First-principles data

We ran rev-vdW-DF2 on GeBiSbTe₄ (Cm) and found that its unit cell volume (28 atoms) is 898.5 Å³ and its volume per atom is 32.09 Å³.
When SrCuZnGa₂ (I-4m2) is calculated with DFT (PBEsol), the volume of the unit cell (10 atoms) is 190.3 Å³.
When Zn₃BeSe₄ (I-42m) is calculated with r2SCAN meta-GGA, the unit-cell volume is 339.4 Å³ and the number of atoms in the cell is 16.
When Ca₃Ag₂Ga₉ (Pmmn) is calculated with r2SCAN meta-GGA, the cell volume V is 541.0 Å³ and the number of atoms in the cell is 28.
When Hg₂SiO₄ (I4₁/a) is calculated with r2SCAN+U, the volume of the conventional unit cell is 496.4 Å³ and the number of formula units Z is 4.
We ran MACE-MPA-0 (machine-learned potential) on Zr₂CSb (P6₃/mmc) and found that its volume of the conventional unit cell is 142.5 Å³ and its number of formula units Z is 2.
We ran HSE06 hybrid DFT on Zn₅S₄Te (R3m) and found that its conventional cell volume (hexagonal axes) is 649.2 Å³ and its number of formula units Z is 3.
We ran DFT (PBEsol) on Mg4Au3Al (R-3m) and found that its volume of the unit cell (hexagonal axes) is 422.5 Å³ and its number of formula units Z is 3.
We ran rev-vdW-DF2 on TaMoS₃Se (P3m1) and found that its conventional cell volume is 115.5 Å³ and its number of formula units Z is 1.
We ran HSE06 hybrid DFT on enargite (Cu₃AsS₄) and found that its cell volume (Z = 2) is 295.4 Å³ and its volume per atom is 18.46 Å³.
We ran PBE+D3(BJ) on trigonal Te and found that its unit cell volume (3 atoms) is 96.22 Å³.
When WO₃ (Amm2) is calculated with r2SCAN meta-GGA, the volume of the unit cell is 111.8 Å³, the number of atoms in the cell is 8 and the volume per atom is 13.97 Å³.